orthorhombic titanium tin oxide Ti<sub>3</sub>SnO<sub>8</sub> (Cmmm, #65), neutral oxygen-site vacancy (V<sub>O</sub>) by r2SCAN -> change in net magnetic moment per vacancy 0.00 μB